Computed values

formula	symmetry	system	theory	remark	result
Lu2O3(100) [Ia-3] covered by PrN(100) [Fm-3m]	-	-	r²SCAN+rVV10	-	work of separation W_sep 1.30 J m-2; shortest interfacial contact distance 2.20 Å; interface dipole Δ 0.04 eV
Cu3Au5	#123	-	r²SCAN	-	average Bader volume of Cu 10.9 Å3; average Bader volume of Au 17.9 Å3
Sr3Ge2Si2	C2/m	-	r²SCAN	-	real part of the dielectric function at 633 nm 6.8; imaginary dielectric function ε2(633 nm) 11
HfTaMn2	#123	-	PBEsol+SOC	-	density of states N(E) averaged over approximately EF ± 0.4 eV 0.883 states/eV per atom; maximum local spin moment 0.311 μB; largest single-atom μ_orb (magnitude) 0.010 μB
Cd2ZnS2Te	#44	-	Stillinger-Weber (force field)	-	cell volume per atom 25.9 Å^3/atom
Zr5Al4	#193	-	r²SCAN	-	bare conduction-electron plasma energy Ep 2.80 eV; lowest bare plasma energy over all polarisations 2.18 eV; lowest plasmon frequency 16.15 eV; plasmonic quality factor −ε1/ε2 at 633 nm 0.04; solar absorptance of an opaque sample 44 %; T_lum (film thickness 10 nm) 26 %
Sn2Ge6Se7Te	#6	neutral missing Ge atom (v_{Ge}) (site 3 of 6), cell size N_atoms = 32	PBE0	doubtful: the cells may differ in a second way, such as a distortion that only some of them made, so their differences needn't come from the stated change	theoretical largest gap near EF 0.713 eV; theoretical gap between the highest occupied and lowest unoccupied levels 0.713 eV
YbAtF	#129	-	r²SCAN+rVV10	-	per-atom electron population of the occupied Yb(5d) states 0.9; mean energy of the filled ytterbium 5d states measured from the valence band edge -6.12 eV; per-atom electron population of the occupied Yb(4f) states 13.9; mean energy of the filled ytterbium 4f states measured from the valence band edge -0.07 eV; per-atom electron population of the occupied At(6p) states 5.2; mean energy of the filled astatine 6p states measured from the valence band edge -4.44 eV
NH4Be2(BO3)F2	#146	-	r²SCAN+rVV10	-	highest phonon frequency ω_max 3562 1/cm; ωLO,max at Γ 3562 1/cm; arithmetic mean of the phonon frequencies 944 1/cm; equivalent Debye temperature for the first phonon frequency moment 1811 K; largest phonon DOS gap 1526 1/cm; vibrational energy at 0 K 175.5 meV atom⁻¹
RbTlPdBr4	#47	-	r²SCAN+rVV10	-	theoretical energy band gap 1.25 eV
BiZrS2	#15	-	r²SCAN	-	mean net atomic charge of Bi from Bader analysis 0.40 e; mean net atomic charge of Zr from Bader analysis 2.00 e; mean net atomic charge of S from Bader analysis -1.20 e
ScZr5N6	C2/m	C substituting for N (site 1 of 2), 1 in 18	HSE	-	substitution energy E_sub 1.43 eV
Pb3SnSe3Te	Amm2	-	WC	-	enthalpy of formation -0.52 eV/atom
Ti4MoN5	#139	-	SCAN+rVV10	doubtful: it includes the strain energy of another functional's geometry	enthalpy of formation -1.68 eV/atom
Ca2FeNbO6	#14	-	r²SCAN+U	-	hole effective mass perpendicular to the ab plane 1.4 m₀; effective mass of holes in the b direction 5.7 m₀; hole effective mass along the a axis 9.2 m₀
rock-salt SnAs	-	neutral missing As atom (v_{As}), As-rich growth conditions	r²SCAN	-	formation energy 0.98 eV
Sc3In3ZrSe8	#166	Tm-for-In substitution (Tm_{In}), in the growth regime where the defect forms most readily	r²SCAN+rVV10 with HSE06 band edges	further charges may be stable	formation energy in the +2 charge state with the Fermi level at the valence band maximum 1.78 eV; formation energy in the +1 charge state with the Fermi level at the valence band maximum 1.90 eV
Y2N	R-3m	-	r²SCAN	-	density of states N(E) averaged over approximately EF ± 0.2 eV 0.894 states/eV per atom
La3Pd3Ge	#44	-	r²SCAN	-	electron-phonon coupling strength 0.48; partial λ of the lowest three phonon branches relative to λ_tot 36 %; superconducting transition temperature 0.47 K; anisotropic superconducting transition temperature 0.57 K; Tc^McMillan 0.55 K; Allen-Dynes superconducting critical temperature 0.56 K
C8H8Cl2CoN2S2	#15	-	r²SCAN+rVV10 shifted to the HSE06 gap	-	refractive index at 26° from [001] at a wavelength of 589 nm 1.72; n (E ∥ b, λ = 589 nm) 1.98; RI at 589 nm (vibration direction 39° from a) 2.30
SrAg2GaGe	Imm2	-	r²SCAN	-	imaginary part of the interband dielectric function at 0.5 eV 16; imaginary part of the interband dielectric function at 0.75 eV 20; imaginary part of the interband dielectric function at 1 eV 17; imaginary part of the interband dielectric function at 1.25 eV 13; imaginary part of the interband dielectric function at 1.5 eV 17; imaginary part of the interband dielectric function at 2 eV 21
InAl4N5	#82	-	r²SCAN	-	enthalpy of formation -1.28 eV/atom
LiBeN	P21/c	-	r²SCAN	-	splitting of the top two valence bands 0.31 eV
a-Co26Fe63P11	-	-	r²SCAN	a learned potential made the glass	ρ 7.64 g/cm3